Simulation summary

Ru2 Sn3 Ti3 [P$\bar{6}$2m], neutral point defect $\mathrm{Ru_{Ti}}$, 24-atom cell / r2SCAN meta-GGA / mean outward shift of the defect site's first shell of neighbours: -0.021 Å / largest shift of a host atom: 0.146 Å
K3NaZn2Sn2 [Pm], neutral Na vacancy, 32-atom cell / r2SCAN meta-GGA / mean outward shift of the defect site's first shell of neighbours: -0.040 Å / largest shift of a host atom: 0.780 Å